DFT results

BeCu2SiSe4 (I-42m) was studied in DFT (r2SCAN), where its shear modulus equals 36.5 GPa, its Young's modulus equals 94.4 GPa, its Poisson ratio equals 0.29, its density equals 5.06 g/cm³, its hydrostatic bulk modulus equals 75.9 GPa and its universal anisotropy index equals 0.60.